Computed values

Q: What does DFT-PBEsol give for Al2SSi (space group #122)?
A: The formation energy from the elements is -0.34 eV/atom.

Task: estimate the DFT (r2SCAN) result for Ca8GaPd2 (space group #8).
Answer: formation energy from the elements -0.34 eV/atom

Q: What does AM05 give for Cu2LiP2Y (space group #164)?
A: The formation energy from the elements is -0.84 eV/atom.

Task: estimate the r²SCAN+U result for Na3Tl3PuBr8 (space group R-3m).
Answer: formation energy from the elements -1.48 eV/atom